We ran r²SCAN on LiTiCO7P (P21, monoclinic) and found that its energy spacing of the two uppermost valence bands is 0.00 eV.

We ran r²SCAN on SnHfO4 (I41/a, tetragonal) and found that its energy spacing of the two uppermost valence bands is 0.00 eV.

We ran r2SCAN+rVV10 on C5H4BrNO (Pna21, orthorhombic) and found that its energy spacing of the two uppermost valence bands is 0.00 eV.

We ran r²SCAN on LiBaSF (P4/nmm) and found that its energy spacing of the two uppermost valence bands is 0.00 eV.

We ran r²SCAN on ZnMg2K3F9 (P-3m1, trigonal) and found that its energy spacing of the two uppermost valence bands is 0.00 eV.

We ran r²SCAN on Y3Si5ON9 (Pbcm, orthorhombic) and found that its energy spacing of the two uppermost valence bands is 0.13 eV.

When AgLiK2Te2 (Ibam, orthorhombic) is calculated with r2SCAN+rVV10, the energy spacing of the two uppermost valence bands is 0.04 eV.

We ran r²SCAN on CuNdS2 (P21/c, monoclinic) and found that its energy spacing of the two uppermost valence bands is 0.00 eV.

When Fr3OI (P63/mmc) is calculated with r2SCAN+rVV10, the energy spacing of the two uppermost valence bands is 0.00 eV.

We ran r2SCAN+rVV10 on C9H9BrCuN5 (P-1, triclinic) and found that its energy spacing of the two uppermost valence bands is 0.12 eV.

We ran r2SCAN+rVV10 on Tl6SI4 (P4/mnc, tetragonal) and found that its energy spacing of the two uppermost valence bands is 0.23 eV.

When Tl3ThCl7 (Cm) is calculated with r2SCAN+rVV10, the energy spacing of the two uppermost valence bands is 0.00 eV.

We ran r2SCAN+rVV10 on CaAgRbCl4 (P21/m, monoclinic) and found that its energy spacing of the two uppermost valence bands is 0.01 eV.

We ran r²SCAN on AcK2RbF6 (C2/m, monoclinic) and found that its energy spacing of the two uppermost valence bands is 0.11 eV.

We ran r2SCAN+rVV10 on C13H9Cl2NO3S (P-1, triclinic) and found that its energy spacing of the two uppermost valence bands is 0.02 eV.

When K2PdHgH6 (Fm-3m) is calculated with r²SCAN, the energy spacing of the two uppermost valence bands is 2.13 eV.

We ran r²SCAN on ZrCuNaSe2S (C2/m, monoclinic) and found that its energy spacing of the two uppermost valence bands is 0.24 eV.

When Tl2CdBr8 (C2/m) is calculated with r2SCAN+rVV10, the energy spacing of the two uppermost valence bands is 0.01 eV.

We ran r2SCAN+rVV10 on VAgLi2S4 (P-42m, tetragonal) and found that its energy spacing of the two uppermost valence bands is 0.00 eV.

When CdRb2Cl2F2 (I4/mmm, tetragonal) is calculated with r2SCAN+rVV10, the energy spacing of the two uppermost valence bands is 0.14 eV.

When CaSiAs2 (I-42d) is calculated with r²SCAN, the energy spacing of the two uppermost valence bands is 1.22 eV.

We ran r2SCAN+rVV10 on GaIn7P8 (F-43m, cubic) and found that its energy spacing of the two uppermost valence bands is 0.00 eV.

We ran r2SCAN+rVV10 on ZrIn3Y3Se8 (R-3m, rhombohedral) and found that its energy spacing of the two uppermost valence bands is 0.78 eV.

We ran r2SCAN+rVV10 on InNa5Br6 (C2/m, monoclinic) and found that its energy spacing of the two uppermost valence bands is 1.71 eV.

We ran r2SCAN+rVV10 on KPH2Cl8 (P-1) and found that its energy spacing of the two uppermost valence bands is 0.11 eV.

We ran r2SCAN+rVV10 on BeRbCsCl4 (P21/m, monoclinic) and found that its energy spacing of the two uppermost valence bands is 0.00 eV.

When V2DyRb3O8 (P-3m1, trigonal) is calculated with r²SCAN, the energy spacing of the two uppermost valence bands is 0.00 eV.